{"formula": "SiS2F12", "sg": "P-3", "xc": "r²SCAN+rVV10", "total magnetic moment per atom [Bohr magnetons per atom]": 0.0}
{"formula": "Ru3Au5", "sg": "Cmmm", "xc": "r2SCAN", "total magnetic moment per atom [Bohr magnetons per atom]": 0.0}
{"formula": "ZrAu2Al2", "sg": "I222", "xc": "r2SCAN", "total magnetic moment per atom [Bohr magnetons per atom]": 0.0}